{"formula": "ZrMn3Pt12", "sg": "P4/mmm", "xc": "r2SCAN", "4d-projected electron count per Zr site in the occupied bands": 2.9, "occupied Zr 4d band center relative to the Fermi level [eV]": -3.78, "3d-projected electron count per Mn site in the occupied bands": 5.5, "occupied Mn 3d band center relative to the Fermi level [eV]": -2.89, "5d-projected electron count per Pt site in the occupied bands": 9.0, "occupied Pt 5d band center relative to the Fermi level [eV]": -3.48}
{"formula": "Cr4GaCuTe8", "sg": "F-43m", "xc": "r2SCAN+rVV10", "3d-projected electron count per Cu site in the occupied bands": 9.8, "occupied Cu 3d band center relative to the Fermi level [eV]": -2.48, "4s-projected electron count per Ga site in the occupied bands": 1.2, "occupied Ga 4s band center relative to the Fermi level [eV]": -7.70, "4p-projected electron count per Ga site in the occupied bands": 1.9, "3d-projected electron count per Cr site in the occupied bands": 4.9}
{"formula": "CeLiCsO3", "sg": "Cmcm", "xc": "r2SCAN", "2p-projected electron count per O site in the occupied bands": 4.9, "normalized first moment of the occupied O 2p projected density of states about the VBM [eV]": -1.17}
{"formula": "GaZrRh2", "sg": "I4/mmm", "xc": "r2SCAN", "4d-projected electron count per Rh site in the occupied bands": 8.3, "occupied Rh 4d band center relative to the Fermi level [eV]": -3.00, "4d-projected electron count per Zr site in the occupied bands": 2.9, "occupied Zr 4d band center relative to the Fermi level [eV]": -3.25, "4s-projected electron count per Ga site in the occupied bands": 1.2, "occupied Ga 4s band center relative to the Fermi level [eV]": -7.32}
{"formula": "BaSiTeO6", "sg": "P312", "xc": "r2SCAN", "5p-projected electron count per Te site in the occupied bands": 1.3, "normalized first moment of the occupied Te 5p projected density of states about the VBM [eV]": -4.84, "2p-projected electron count per O site in the occupied bands": 5.1, "normalized first moment of the occupied O 2p projected density of states about the VBM [eV]": -2.03}
{"formula": "Sc2YSb", "sg": "Cmcm", "xc": "r2SCAN+rVV10", "4d-projected electron count per Y site in the occupied bands": 2.2, "occupied Y 4d band center relative to the Fermi level [eV]": -1.45, "3d-projected electron count per Sc site in the occupied bands": 1.8, "occupied Sc 3d band center relative to the Fermi level [eV]": -1.33, "5s-projected electron count per Sb site in the occupied bands": 1.5, "occupied Sb 5s band center relative to the Fermi level [eV]": -10.19}
{"formula": "MnSr2N2", "sg": "C2/m", "xc": "r2SCAN", "3d-projected electron count per Mn site in the occupied bands": 5.5, "normalized first moment of the occupied Mn 3d projected density of states about the VBM [eV]": -2.11, "2p-projected electron count per N site in the occupied bands": 4.5, "normalized first moment of the occupied N 2p projected density of states about the VBM [eV]": -3.06}
{"formula": "Na5LiCl6", "sg": "C2/m", "xc": "r2SCAN", "3p-projected electron count per Cl site in the occupied bands": 5.8, "normalized first moment of the occupied Cl 3p projected density of states about the VBM [eV]": -0.86}
{"formula": "CuZn(OH)3Cl", "sg": "P21/m", "xc": "r2SCAN+U+rVV10", "1s-projected electron count per H site in the occupied bands": 0.3, "normalized first moment of the occupied H 1s projected density of states about the VBM [eV]": -6.32, "3p-projected electron count per Cl site in the occupied bands": 5.7, "normalized first moment of the occupied Cl 3p projected density of states about the VBM [eV]": -1.91}
{"formula": "La2Si2O7", "sg": "P1", "xc": "r2SCAN", "5d-projected electron count per La site in the occupied bands": 1.1, "normalized first moment of the occupied La 5d projected density of states about the VBM [eV]": -2.68, "4f-projected electron count per La site in the occupied bands": 0.2, "normalized first moment of the occupied La 4f projected density of states about the VBM [eV]": -1.69, "3p-projected electron count per Si site in the occupied bands": 0.9, "normalized first moment of the occupied Si 3p projected density of states about the VBM [eV]": -3.84}
{"formula": "SnAu2Pd5", "sg": "I4/mmm", "xc": "r2SCAN", "5p-projected electron count per Sn site in the occupied bands": 2.4, "occupied Sn 5p band center relative to the Fermi level [eV]": -4.21}
{"formula": "AlPt6Ba2Ge", "sg": "C2/m", "xc": "r2SCAN", "4s-projected electron count per Ge site in the occupied bands": 1.4, "occupied Ge 4s band center relative to the Fermi level [eV]": -9.44, "4p-projected electron count per Ge site in the occupied bands": 3.0, "occupied Ge 4p band center relative to the Fermi level [eV]": -3.81}
{"formula": "Co5NbSc2B2", "sg": "P4/mbm", "xc": "r2SCAN", "3d-projected electron count per Sc site in the occupied bands": 1.9, "occupied Sc 3d band center relative to the Fermi level [eV]": -2.42, "4d-projected electron count per Nb site in the occupied bands": 4.3, "occupied Nb 4d band center relative to the Fermi level [eV]": -2.83, "3d-projected electron count per Co site in the occupied bands": 7.8, "occupied Co 3d band center relative to the Fermi level [eV]": -2.19}
{"formula": "AuPd2Ac2", "sg": "Cmmm", "xc": "r2SCAN", "6d-projected electron count per Ac site in the occupied bands": 2.1, "occupied Ac 6d band center relative to the Fermi level [eV]": -2.63, "5f-projected electron count per Ac site in the occupied bands": 0.4, "occupied Ac 5f band center relative to the Fermi level [eV]": -2.73, "4d-projected electron count per Pd site in the occupied bands": 9.2, "occupied Pd 4d band center relative to the Fermi level [eV]": -3.24}
{"formula": "Ni4TiSc3", "sg": "P4/mmm", "xc": "r2SCAN", "3d-projected electron count per Sc site in the occupied bands": 2.0, "occupied Sc 3d band center relative to the Fermi level [eV]": -2.25, "3d-projected electron count per Ti site in the occupied bands": 2.9, "occupied Ti 3d band center relative to the Fermi level [eV]": -2.41, "3d-projected electron count per Ni site in the occupied bands": 8.9, "occupied Ni 3d band center relative to the Fermi level [eV]": -2.25}
{"formula": "In5IrCe", "sg": "P4/mmm", "xc": "r2SCAN", "5s-projected electron count per In site in the occupied bands": 1.1, "occupied In 5s band center relative to the Fermi level [eV]": -5.74, "5p-projected electron count per In site in the occupied bands": 1.9, "occupied In 5p band center relative to the Fermi level [eV]": -3.19}